## ScAsS3 [Pnma]
HSE06+SOC results
relaxation-time-normalized electrical conductivity of the undoped crystal parallel to the a axis at 900 K: 0.00015 ×10¹⁸ per Ω m s
intrinsic σ/τ along b at 900 K: 0.0027 ×10¹⁸ per Ω m s
undoped electrical conductivity over relaxation time along the c axis at 900 K: 0.00012 ×10¹⁸ per Ω m s